DFT results

* SrIn2SnN4 (No. 152): r²SCAN ρ 6.26 g/cm3, energy of cohesion 3.87 eV/atom
* LaAuOTe (No. 67): r²SCAN stiffness coefficient c11 123 GPa, stiffness coefficient c12 41.9 GPa, stiffness coefficient c13 61.0 GPa, stiffness coefficient c22 131 GPa, stiffness coefficient c23 43.5 GPa, stiffness coefficient c33 97.8 GPa
* LiIrSn4 (No. 140): r²SCAN ε′(633 nm) 2.3, imaginary part of the relative permittivity at 633 nm 29
* Sc3NiZn (Cmcm): r²SCAN (remark: metallic, and in good metals electrons carry most of the heat) B/G ratio 2.00, longitudinal speed of sound 5.44 km s⁻¹, sound velocity v_T (shear mode) 2.98 km s⁻¹, Debye-averaged speed of sound 3.32 km s⁻¹, θ_Debye 373 K, κ_min 0.90 W m-1 K-1